InCa2Ge in No. 69
functional: SevenNet-l3i5 (machine-learned potential)
cell volume (32 atoms): 837.6 Å³

Co6NbTi5 in No. 71
functional: r²SCAN
unit cell volume (Z = 2): 325.2 Å³

CaLi2RbSe4 in No. 107
functional: LDA
volume of the conventional unit cell (Z = 2): 349.7 Å³

rock-salt YS in Fm-3m
functional: rSCAN
unit-cell volume: 168.1 Å³
number of formula units Z: 4
volume per atom: 21.01 Å³

AlLiSe2 in No. 164
functional: r2SCAN+D3(BJ)
cell volume (4 atoms): 73.47 Å³

Pd7Y3Si9 in No. 5
functional: r²SCAN
conventional cell volume (Z = 2): 671.1 Å³
volume per atom: 17.66 Å³

CdNa2S2 in No. 60
functional: r²SCAN
cell volume (20 atoms): 476.6 Å³

Sr3SiO in No. 74
functional: LDA
unit cell volume (Z = 4): 478.6 Å³

PuCuBa2O6 in No. 87
functional: r²SCAN
volume of the conventional unit cell (20 atoms): 290.2 Å³

WC-type ZrTe
functional: GGA-PBEsol
volume of the unit cell: 46.34 Å³
number of formula units Z: 1

MnV4 in No. 87
functional: HSE
cell volume V: 123.9 Å³
number of atoms in the cell: 10

B4N3P in No. 38
functional: GGA-PBEsol
conventional cell volume (Z = 2): 116.6 Å³

GaSb2PAs2 in No. 119
functional: PET-MAD-S 1.6 (machine-learned potential)
unit-cell volume: 338.0 Å³
number of formula units Z: 2
volume per atom: 28.17 Å³

Al2FeLaO6 in No. 121
functional: PET-OMat-S (machine-learned potential)
remark: not the ground state
conventional cell volume: 206.3 Å³
number of atoms in the cell: 20
volume per atom: 10.32 Å³

Pt5NiAl9 in No. 146
functional: HSE
volume of the conventional unit cell (hexagonal axes, 45 atoms): 699.9 Å³

AlZn6AgSr2 in No. 12
functional: r²SCAN
unit cell volume (Z = 2): 432.6 Å³